PBE+D3(BJ) predicts that W2Hf2S5Se3 (P3m1, trigonal) has a volume of the unit cell of 241.9 Å³, a number of formula units Z of 1 and a volume per atom of 20.16 Å³. rev-vdW-DF2 gives NbTe3 (P21/m, monoclinic) a volume of the unit cell (8 atoms) of 217.1 Å³.